Computed values

r2SCAN+U predicts that monoclinic NdVO₃ (neodymium vanadium oxide) in #11 (remark: 4f moments left out) has a net magnetic moment μ of 0.00 Bohr magnetons per atom.

DFT-r2SCAN predicts that tetragonal HfCoSi (hafnium cobalt silicide) in #139 has an enthalpy of formation of -0.75 eV per atom.

DFT-PBEsol predicts that the Se_O defect (next to 2 Ca and 2 Sn) in orthorhombic CaSnO₃ (1/24 substitution) has a substitutional energy of 4.69 eV.

r2SCAN+rVV10 with HSE06 band edges predicts that the Li_Mg defect in trigonal Ba-Mg-Bi compound BaMg₂Bi₂ in #164 has an acceptor level (1-/0) above Ev of 0.02 eV and an acceptor level (1-/0) below Ec of 1.10 eV.